Simulation summary

With HSE06 + SOC, we obtain for Ba2BiO4 in P1 a undoped Seebeck coefficient (300 K) of -298 μV/K, a undoped Seebeck coefficient (600 K) of -174 μV/K and a undoped Seebeck coefficient (900 K) of -137 μV/K.
Calculations on AgCdGaTe3 in Cm with HSE06 + SOC yield a undoped Seebeck coefficient (300 K) of -499 μV/K, a undoped Seebeck coefficient (600 K) of -281 μV/K and a undoped Seebeck coefficient (900 K) of -199 μV/K.
With r²SCAN + SOC, we obtain for Ge5Te4S in Imm2 (remark: The undoped crystal's own electrons and holes change the coefficient by 10 μV/K or more up to 10¹⁹ per cm³ at 600 K and up to 10¹⁹ at 900 K, and the second set's often at heavier doping and lower temperature too. Those values hang on the gap, and on giving electrons and holes the same relaxation time. r2SCAN usually makes a gap too narrow. HSE06 gives these bands a gap of 0.47 eV) a undoped Seebeck coefficient (300 K) of 268 μV/K, a undoped Seebeck coefficient (600 K) of 155 μV/K and a undoped Seebeck coefficient (900 K) of 102 μV/K.
With r²SCAN + SOC, we obtain for Ag2SnSiS4 in Pmn2_1 a undoped Seebeck coefficient (a, 900 K) of 604 μV/K, a undoped Seebeck coefficient (b, 900 K) of 63 μV/K and a undoped Seebeck coefficient (c, 900 K) of -939 μV/K.
Calculations on SrAl2Ge2 in P-3m1 with r²SCAN + SOC (remark: The undoped crystal's own electrons and holes change the coefficient by 10 μV/K or more up to 10²⁰ per cm³ at 300 K, up to 10²⁰ at 600 K and up to 10²⁰ at 900 K, and the second set's often at heavier doping and lower temperature too. Those values, of which some even have their sign reversed, hang on the overlap, and on giving electrons and holes the same relaxation time. r2SCAN can close a real gap. HSE06 gives these bands no gap) yield a undoped Seebeck coefficient (300 K) of -55 μV/K, a undoped Seebeck coefficient (600 K) of -71 μV/K and a undoped Seebeck coefficient (900 K) of -78 μV/K.
With r²SCAN + SOC, we obtain for CeTi2O6 in C2/c a undoped Seebeck coefficient (best conducting, 900 K) of 1023 μV/K, a undoped Seebeck coefficient (second, 900 K) of 1013 μV/K and a undoped Seebeck coefficient (third, 900 K) of 1024 μV/K.
With HSE06 + SOC, we obtain for Sr2Sb2O2S3 in C2/m a undoped Seebeck coefficient (best conducting, 900 K) of -499 μV/K, a undoped Seebeck coefficient (second, 900 K) of 606 μV/K and a undoped Seebeck coefficient (third, 900 K) of 561 μV/K.
Calculations on Ca3Ga2As4 in Pnnm with r²SCAN + SOC (remark: The undoped crystal's own electrons and holes change the coefficient by 10 μV/K or more up to 10¹⁸ per cm³ at 600 K and up to 10¹⁹ at 900 K, and the second set's often at heavier doping and lower temperature too. Those values, of which some even have their sign reversed, hang on the gap, and on giving electrons and holes the same relaxation time. r2SCAN usually makes a gap too narrow. HSE06 gives these bands a gap of 0.77 eV) yield a undoped Seebeck coefficient (c, 300 K) of -613 μV/K, a undoped Seebeck coefficient (c, 600 K) of -431 μV/K and a undoped Seebeck coefficient (c, 900 K) of -328 μV/K.
Calculations on InAlSe2 in C2/c with HSE06 + SOC yield a undoped Seebeck coefficient (third, 300 K) of 202 μV/K, a undoped Seebeck coefficient (third, 600 K) of 146 μV/K and a undoped Seebeck coefficient (third, 900 K) of 121 μV/K.
Calculations on ZnSnAs2 in P-4m2 with r²SCAN + SOC (remark: The undoped crystal's own electrons and holes change the coefficient by 10 μV/K or more up to 10¹⁸ per cm³ at 300 K, up to 10¹⁹ at 600 K and up to 10²⁰ at 900 K, and the second set's often at heavier doping and lower temperature too. Those values, of which some even have their sign reversed, hang on the gap, and on giving electrons and holes the same relaxation time. r2SCAN usually makes a gap too narrow. HSE06 gives these bands a gap of 0.42 eV) yield a undoped Seebeck coefficient (300 K) of -164 μV/K, a undoped Seebeck coefficient (600 K) of -137 μV/K and a undoped Seebeck coefficient (900 K) of -107 μV/K.
Calculations on ZnGeAsP in I212121 with HSE06 + SOC yield a undoped Seebeck coefficient (a, 900 K) of -182 μV/K, a undoped Seebeck coefficient (b, 900 K) of -184 μV/K and a undoped Seebeck coefficient (c, 900 K) of -188 μV/K.
With HSE06 + SOC, we obtain for SrPdPt2O6 in Cmmm a undoped Seebeck coefficient (900 K) of -68 μV/K.
Calculations on shandite Co3InSnS2 with HSE06 + SOC yield a undoped Seebeck coefficient (a, 600 K) of 365 μV/K, a undoped Seebeck coefficient (a, 900 K) of 225 μV/K, a undoped Seebeck coefficient (c, 600 K) of 360 μV/K and a undoped Seebeck coefficient (c, 900 K) of 274 μV/K.
Calculations on Ag2SnTe3 in Cmc2_1 with HSE06 + SOC yield a undoped Seebeck coefficient (a, 300 K) of -575 μV/K, a undoped Seebeck coefficient (a, 600 K) of -302 μV/K, a undoped Seebeck coefficient (a, 900 K) of -204 μV/K, a undoped Seebeck coefficient (b, 300 K) of -389 μV/K, a undoped Seebeck coefficient (b, 600 K) of -192 μV/K and a undoped Seebeck coefficient (b, 900 K) of -74 μV/K.
With r²SCAN + SOC, we obtain for Hg4Te3Se in Pmn2_1 (remark: The undoped crystal's own electrons and holes change the coefficient by 10 μV/K or more up to 10¹⁹ per cm³ at 300 K, up to 10²⁰ at 600 K and up to 10²⁰ at 900 K, and the second set's often at heavier doping and lower temperature too. Those values, of which some even have their sign reversed, hang on the gap, and on giving electrons and holes the same relaxation time. r2SCAN usually makes a gap too narrow. HSE06 gives these bands no gap) a undoped Seebeck coefficient (300 K) of -76 μV/K, a undoped Seebeck coefficient (600 K) of -71 μV/K and a undoped Seebeck coefficient (900 K) of -65 μV/K.
With r²SCAN + SOC, we obtain for Cu6SnWS8 in F-43m (remark: The undoped crystal's own electrons and holes change the coefficient by 10 μV/K or more up to 10¹⁸ per cm³ at 600 K and up to 10¹⁹ at 900 K, and the second set's often at heavier doping and lower temperature too. Those values hang on the gap, and on giving electrons and holes the same relaxation time. r2SCAN usually makes a gap too narrow. HSE06 gives these bands a gap of 1.60 eV) a undoped Seebeck coefficient (600 K) of -376 μV/K and a undoped Seebeck coefficient (900 K) of -160 μV/K.
With r²SCAN + SOC, we obtain for AgZnGaS3 in Cm a undoped Seebeck coefficient (900 K) of -474 μV/K.
Calculations on MgOs3B4 in Cmcm with r²SCAN + SOC (remark: The undoped crystal's own electrons and holes change the coefficient by 10 μV/K or more up to 10²¹ per cm³ at 300 K, up to 10²¹ at 600 K and up to 10²¹ at 900 K, and the second set's often at heavier doping and lower temperature too. Those values, of which some even have their sign reversed, hang on the overlap, and on giving electrons and holes the same relaxation time. r2SCAN can close a real gap. HSE06 gives these bands no gap) yield a undoped Seebeck coefficient (a, 300 K) of -3 μV/K, a undoped Seebeck coefficient (a, 600 K) of -6 μV/K, a undoped Seebeck coefficient (a, 900 K) of -9 μV/K, a undoped Seebeck coefficient (b, 300 K) of 13 μV/K and a undoped Seebeck coefficient (b, 600 K) of 20 μV/K.
Calculations on AgCuCdSiS4 in I-4 with r²SCAN + SOC (remark: The undoped crystal's own electrons and holes change the coefficient by 10 μV/K or more up to 10¹⁸ per cm³ at 900 K, and the second set's often at heavier doping and lower temperature too. Those values hang on the gap, and on giving electrons and holes the same relaxation time. r2SCAN usually makes a gap too narrow. HSE06 gives these bands a gap of 2.10 eV) yield a undoped Seebeck coefficient (a, 900 K) of -543 μV/K and a undoped Seebeck coefficient (c, 900 K) of -570 μV/K.
With HSE06 + SOC, we obtain for BaSrZnP2 in Cmc2_1 a undoped Seebeck coefficient (a, 600 K) of -476 μV/K, a undoped Seebeck coefficient (a, 900 K) of -382 μV/K and a undoped Seebeck coefficient (b, 900 K) of 100 μV/K.
With r²SCAN + SOC, we obtain for BaAu2SiS4 in I222 a undoped Seebeck coefficient (a, 600 K) of -744 μV/K, a undoped Seebeck coefficient (a, 900 K) of -515 μV/K, a undoped Seebeck coefficient (b, 600 K) of 146 μV/K, a undoped Seebeck coefficient (b, 900 K) of 117 μV/K, a undoped Seebeck coefficient (c, 600 K) of -65 μV/K and a undoped Seebeck coefficient (c, 900 K) of -64 μV/K.
With HSE06 + SOC, we obtain for CdIn2GeN4 in I-42m a undoped Seebeck coefficient (a, 900 K) of -498 μV/K and a undoped Seebeck coefficient (c, 900 K) of -523 μV/K.
With HSE06 + SOC, we obtain for chalcopyrite CuGaSe2 a undoped Seebeck coefficient (900 K) of -490 μV/K.
With r²SCAN + SOC, we obtain for HgCd2O3 in Imm2 (remark: The undoped crystal's own electrons and holes change the coefficient by 10 μV/K or more up to 10²⁰ per cm³ at 300 K, up to 10²⁰ at 600 K and up to 10²¹ at 900 K, and the second set's often at heavier doping and lower temperature too. Those values, of which some even have their sign reversed, hang on the gap, and on giving electrons and holes the same relaxation time. r2SCAN usually makes a gap too narrow. HSE06 gives these bands a gap of 0.29 eV) a undoped Seebeck coefficient (c, 300 K) of -88 μV/K, a undoped Seebeck coefficient (c, 600 K) of -64 μV/K and a undoped Seebeck coefficient (c, 900 K) of -55 μV/K.